Calculated properties

At the r2SCAN with HSE06 band edges level, the S_{N} defect in ZnGaON [Pca2_1, No. 29] shows a charge-state transition level (0/+1) referenced to the VBM of 2.65 eV and a charge-state transition level (0/+1) under the CBM of 0.03 eV.
At the PBE0 level, the (H_{i}–H_{i}) defect complex in quartz (SiO2) [P3_221, No. 154] (remark: H_i–H_i(+2) is lower with its parts further apart) shows a charge-state transition level (0/+2) referenced to the VBM of 3.09 eV.
At the HSE06 level, the V_{H} defect in hydrogenated amorphous silicon, with 10% H (mean across sites) (remark: this method failed its lab check in oxides; a learned potential made the glass; the carrier often lies away from the defect) shows a charge-state transition level (-1/+1) referenced to the VBM of 0.63 eV and a charge-state transition level (-1/+1) under the CBM of 0.84 eV.
According to HSE06, the S_{Cd} defect in ordered Cd0.25Zn0.75S [P-43m, No. 215] (remark: further charges may be stable) has a charge-state transition level (-2/0) referenced to the VBM of 1.99 eV and a charge-state transition level (-2/0) under the CBM of 0.95 eV.
At the HSE06 level, Ho on Ag's site in AgZnGaTe3 [Cm] (remark: further charges may be stable; 4f levels left out) shows a charge-state transition level (0/+2) referenced to the VBM of 0.80 eV and a charge-state transition level (0/+2) under the CBM of 0.18 eV.
At the HSE06 level, the Sn_{Bi} defect in Ba2BiSbO6 [C2/m, No. 12] shows a charge-state transition level (-1/+1) referenced to the VBM of 2.13 eV and a charge-state transition level (-1/+1) under the CBM of 0.68 eV.
According to HSE06, the N_{S} defect in P2S7 [P2_1/c, No. 14] (Wyck. 4e, frac. coords [0.03, 0.65, 0.82]) has a charge-state transition level (-1/+1) referenced to the VBM of 0.99 eV and a charge-state transition level (-1/+1) under the CBM of 1.98 eV.
According to DD-RSH-CAM, the Ti_{i} defect in Ca2TiO4 [Pnma, No. 62] (remark: further charges may be stable) has a charge-state transition level (0/+1) referenced to the VBM of 6.42 eV and a charge-state transition level (0/+1) under the CBM of 1.23 eV.
According to HSE06, vanadium on the Al site in BaAl(BO3)F2 [P-62c, No. 190] has a charge-state transition level (+1/+2) referenced to the VBM of 1.30 eV, a charge-state transition level (+1/+2) under the CBM of 7.00 eV, a charge-state transition level (0/+1) referenced to the VBM of 3.06 eV, a charge-state transition level (0/+1) under the CBM of 5.24 eV, a charge-state transition level (-1/0) referenced to the VBM of 5.62 eV and a charge-state transition level (-1/0) under the CBM of 2.68 eV.
According to r2SCAN with HSE06 band edges, the Si_{N} defect in cubic BN (remark: further charges may be stable) has a charge-state transition level (-1/0) referenced to the VBM of 3.08 eV and a charge-state transition level (-1/0) under the CBM of 2.71 eV.
According to HSE06, the Zn_{Mg} defect in ordered Mg0.5Cd0.25Zn0.25S [I-42m, No. 121] (remark: further charges may be stable) has a charge-state transition level (0/+2) referenced to the VBM of 0.08 eV and a charge-state transition level (0/+2) under the CBM of 3.38 eV.
According to r2SCAN with HSE06 band edges, the Pb_{Bi} defect in LuBi(BO3)2 [R-3, No. 148] has a charge-state transition level (-1/0) referenced to the VBM of 1.49 eV and a charge-state transition level (-1/0) under the CBM of 3.76 eV.